Simulation summary

CuAlS2 (space group P-4m2), carriers: electrons; PBEsol, with the gap widened to HSE06's; optical dielectric constant ε_∞ with the gap opened to match HSE06 5.6; total (electronic + ionic) dielectric constant with the gap shifted to that of HSE06 7.7